Computed values

Cs3Ca2At2Br5 (I4/mmm) / r2SCAN+rVV10 shifted to the HSE06 gap / direct optical absorption onset E_onset at 1 μm⁻¹: 4.70 eV / calculated optical absorption onset relative to Eg: 0.04 eV / direct optical absorption onset E_onset at 10 μm⁻¹: 5.27 eV / absorption coefficient at 589 nm from direct transitions: 0.00 per μm / ideal PCE at 0.5 μm absorber thickness (direct transitions only): 0.0 %
Cs₂Pu₃O₁₄Se₂ (P1̄) / r2SCAN shifted to the HSE06 gap / direct optical absorption onset E_onset at 1 μm⁻¹: 2.87 eV / calculated optical absorption onset relative to Eg: 0.13 eV / direct optical absorption onset E_onset at 10 μm⁻¹: 3.00 eV / absorption coefficient at 589 nm from direct transitions: 0.00 per μm / ideal PCE at 0.5 μm absorber thickness (direct transitions only): 5.8 %
PbMn₃C₄O₁₂ (R32) / r2SCAN+U shifted to the HSE06 gap / direct optical absorption onset E_onset at 1 μm⁻¹: 5.26 eV / calculated optical absorption onset relative to Eg: 0.24 eV / direct optical absorption onset E_onset at 10 μm⁻¹: 5.70 eV / absorption coefficient at 589 nm from direct transitions: 0.00 per μm / ideal PCE at 0.5 μm absorber thickness (direct transitions only): 0.0 %
InYCl₄ (C2/c) / r2SCAN+rVV10 shifted to the HSE06 gap / direct optical absorption onset E_onset at 1 μm⁻¹: 4.22 eV / calculated optical absorption onset relative to Eg: 0.10 eV / direct optical absorption onset E_onset at 10 μm⁻¹: 4.39 eV / absorption coefficient at 589 nm from direct transitions: 0.00 per μm / ideal PCE at 0.5 μm absorber thickness (direct transitions only): 0.0 %
MnAgNa₂F₈ (Cmmm) / r2SCAN+U shifted to the HSE06 gap / direct optical absorption onset E_onset at 1 μm⁻¹: 3.04 eV / calculated optical absorption onset relative to Eg: 0.16 eV / direct optical absorption onset E_onset at 10 μm⁻¹: 3.05 eV / absorption coefficient at 589 nm from direct transitions: 0.00 per μm / ideal PCE at 0.5 μm absorber thickness (direct transitions only): 2.2 %
wurtzite-derived Mg₂PN₃ / r2SCAN shifted to the HSE06 gap / direct optical absorption onset E_onset at 1 μm⁻¹: 5.93 eV / calculated optical absorption onset relative to Eg: 0.87 eV / direct optical absorption onset E_onset at 10 μm⁻¹: 6.37 eV / absorption coefficient at 589 nm from direct transitions: 0.00 per μm / ideal PCE at 0.5 μm absorber thickness (direct transitions only): 0.0 %
C₁₄H₁₃NO₇ (P2₁) / r2SCAN+rVV10 shifted to the HSE06 gap / direct optical absorption onset E_onset at 1 μm⁻¹: 3.45 eV / calculated optical absorption onset relative to Eg: 0.06 eV / direct optical absorption onset E_onset at 10 μm⁻¹: 3.45 eV / absorption coefficient at 589 nm from direct transitions: 0.00 per μm / ideal PCE at 0.5 μm absorber thickness (direct transitions only): 1.4 %
La3YS6 (R-3) / r2SCAN+rVV10 shifted to the HSE06 gap / direct optical absorption onset E_onset at 1 μm⁻¹: 3.76 eV / calculated optical absorption onset relative to Eg: 0.04 eV / direct optical absorption onset E_onset at 10 μm⁻¹: 3.93 eV / absorption coefficient at 589 nm from direct transitions: 0.00 per μm / ideal PCE at 0.5 μm absorber thickness (direct transitions only): 0.4 %
Rb₅ClF₄ (C2/m) / r2SCAN+rVV10 shifted to the HSE06 gap / direct optical absorption onset E_onset at 1 μm⁻¹: 6.89 eV / calculated optical absorption onset relative to Eg: 0.35 eV / direct optical absorption onset E_onset at 10 μm⁻¹: 8.03 eV / absorption coefficient at 589 nm from direct transitions: 0.00 per μm / ideal PCE at 0.5 μm absorber thickness (direct transitions only): 0.0 %
Mo₂Fe₂MgO₈Cl₂ (C2/m) / r2SCAN+U shifted to the HSE06 gap / direct optical absorption onset E_onset at 1 μm⁻¹: 2.96 eV / calculated optical absorption onset relative to Eg: 0.20 eV / direct optical absorption onset E_onset at 10 μm⁻¹: 4.35 eV / absorption coefficient at 589 nm from direct transitions: 0.00 per μm / ideal PCE at 0.5 μm absorber thickness (direct transitions only): 4.4 %
PaRbCs₂O₄ (P2/m) / r2SCAN shifted to the HSE06 gap / direct optical absorption onset E_onset at 1 μm⁻¹: 4.28 eV / calculated optical absorption onset relative to Eg: 0.77 eV / direct optical absorption onset E_onset at 10 μm⁻¹: 5.32 eV / absorption coefficient at 589 nm from direct transitions: 0.00 per μm / ideal PCE at 0.5 μm absorber thickness (direct transitions only): 0.3 %
SnLiK₂F₆ (R3̄m) / r2SCAN shifted to the HSE06 gap / direct optical absorption onset E_onset at 1 μm⁻¹: 3.67 eV / calculated optical absorption onset relative to Eg: 0.15 eV / direct optical absorption onset E_onset at 10 μm⁻¹: 4.86 eV / absorption coefficient at 589 nm from direct transitions: 0.00 per μm / ideal PCE at 0.5 μm absorber thickness (direct transitions only): 0.6 %
KSbB₂O₆ (Cc) / r2SCAN shifted to the HSE06 gap / direct optical absorption onset E_onset at 1 μm⁻¹: 5.59 eV / calculated optical absorption onset relative to Eg: 0.57 eV / direct optical absorption onset E_onset at 10 μm⁻¹: 6.18 eV / absorption coefficient at 589 nm from direct transitions: 0.00 per μm / ideal PCE at 0.5 μm absorber thickness (direct transitions only): 0.0 %
BaCuCmO₂(BO₃) (P4bm) / r2SCAN shifted to the HSE06 gap / direct optical absorption onset E_onset at 1 μm⁻¹: 3.55 eV / calculated optical absorption onset relative to Eg: 0.74 eV / direct optical absorption onset E_onset at 10 μm⁻¹: 3.61 eV / absorption coefficient at 589 nm from direct transitions: 0.00 per μm / ideal PCE at 0.5 μm absorber thickness (direct transitions only): 0.9 %
Bi4O3(BO3)2 (P21/c) / r2SCAN shifted to the HSE06 gap / direct optical absorption onset E_onset at 1 μm⁻¹: 4.27 eV / calculated optical absorption onset relative to Eg: 0.27 eV / direct optical absorption onset E_onset at 10 μm⁻¹: 4.73 eV / absorption coefficient at 589 nm from direct transitions: 0.00 per μm / ideal PCE at 0.5 μm absorber thickness (direct transitions only): 0.0 %
PuTi2O6 (C2/m) / r2SCAN shifted to the HSE06 gap / direct optical absorption onset E_onset at 1 μm⁻¹: 3.31 eV / calculated optical absorption onset relative to Eg: 0.27 eV / direct optical absorption onset E_onset at 10 μm⁻¹: 4.88 eV / absorption coefficient at 589 nm from direct transitions: 0.00 per μm / ideal PCE at 0.5 μm absorber thickness (direct transitions only): 2.0 %
Li2NdDyO2Se2 (P4mm) / r2SCAN shifted to the HSE06 gap (remark: 4f levels left out) / direct optical absorption onset E_onset at 1 μm⁻¹: 4.36 eV / calculated optical absorption onset relative to Eg: 0.86 eV / direct optical absorption onset E_onset at 10 μm⁻¹: 4.48 eV / absorption coefficient at 589 nm from direct transitions: 0.00 per μm / ideal PCE at 0.5 μm absorber thickness (direct transitions only): 0.2 %
C₂₈H₂₆Cl₆N₄Pt (P1̄) / r2SCAN+rVV10 shifted to the HSE06 gap / direct optical absorption onset E_onset at 1 μm⁻¹: 3.36 eV / calculated optical absorption onset relative to Eg: 0.15 eV / direct optical absorption onset E_onset at 10 μm⁻¹: 3.69 eV / absorption coefficient at 589 nm from direct transitions: 0.00 per μm / ideal PCE at 0.5 μm absorber thickness (direct transitions only): 2.2 %
FeMnBi₂O₆ (P1) / r2SCAN+U shifted to the HSE06 gap / direct optical absorption onset E_onset at 1 μm⁻¹: 2.93 eV / calculated optical absorption onset relative to Eg: 0.22 eV / direct optical absorption onset E_onset at 10 μm⁻¹: 3.48 eV / absorption coefficient at 589 nm from direct transitions: 0.00 per μm / ideal PCE at 0.5 μm absorber thickness (direct transitions only): 4.6 %
NpY₂Li₂S₆ (C2/m) / r2SCAN shifted to the HSE06 gap / direct optical absorption onset E_onset at 1 μm⁻¹: 3.05 eV / calculated optical absorption onset relative to Eg: 0.16 eV / direct optical absorption onset E_onset at 10 μm⁻¹: 3.79 eV / absorption coefficient at 589 nm from direct transitions: 0.00 per μm / ideal PCE at 0.5 μm absorber thickness (direct transitions only): 3.5 %
AuBa₂O₂Br (R3̄m) / r2SCAN+rVV10 shifted to the HSE06 gap / direct optical absorption onset E_onset at 1 μm⁻¹: 3.73 eV / calculated optical absorption onset relative to Eg: 0.25 eV / direct optical absorption onset E_onset at 10 μm⁻¹: 4.93 eV / absorption coefficient at 589 nm from direct transitions: 0.00 per μm / ideal PCE at 0.5 μm absorber thickness (direct transitions only): 0.8 %
FrScF4 (Cmcm) / r2SCAN shifted to the HSE06 gap+SOC / direct optical absorption onset E_onset at 1 μm⁻¹: 8.66 eV / calculated optical absorption onset relative to Eg: 0.62 eV / direct optical absorption onset E_onset at 10 μm⁻¹: 8.88 eV / absorption coefficient at 589 nm from direct transitions: 0.00 per μm / ideal PCE at 0.5 μm absorber thickness (direct transitions only): 0.0 %
HoDy₂Na₃S₆ (C2/m) / r2SCAN shifted to the HSE06 gap (remark: 4f levels left out) / direct optical absorption onset E_onset at 1 μm⁻¹: 4.03 eV / calculated optical absorption onset relative to Eg: 0.83 eV / direct optical absorption onset E_onset at 10 μm⁻¹: 4.09 eV / absorption coefficient at 589 nm from direct transitions: 0.00 per μm / ideal PCE at 0.5 μm absorber thickness (direct transitions only): 0.0 %
orthorhombic NiLi₂O₂ / r2SCAN+U shifted to the HSE06 gap / direct optical absorption onset E_onset at 1 μm⁻¹: 4.17 eV / calculated optical absorption onset relative to Eg: 0.39 eV / direct optical absorption onset E_onset at 10 μm⁻¹: 4.48 eV / absorption coefficient at 589 nm from direct transitions: 0.00 per μm / ideal PCE at 0.5 μm absorber thickness (direct transitions only): 0.0 %